According to r2SCAN, GeRuS (Pmn2_1) has a m_e*[100] of 1.1 m_0, a c-axis electron effective mass of 1.3 m_0 and an electron effective mass along b of 3.5 m_0. According to MS-B86bl, VRuAs (F-43m) has a V/N of 16 Å3/atom. According to r2SCAN, Fe2Co2Ni3 (C2/m) has a worst-axis ρ_0λ of 9.95 ×10⁻¹⁶ Ω m² and a transport spin polarization P_t of 81 %. According to r2SCAN+rVV10 and r2SCAN, Zn3In2Te6 (R3) (remark: signs depend on the cell's orientation) has a piezoelectric stress constant (e11) of 0.11 C m⁻², a piezoelectric stress constant (e14) of 0.01 C m⁻², a piezoelectric stress constant (e15) of -0.09 C m⁻², a piezoelectric stress constant (e22) of 0.00 C m⁻², a piezoelectric stress constant (e31) of -0.05 C m⁻² and a piezoelectric stress constant (e33) of 0.02 C m⁻².